Computed values

compound, space group, method, volume of the conventional unit cell [Å³], number of atoms in the cell
PtCuAl4, I422, PET-OMat-S (machine-learned potential), 189.0, 12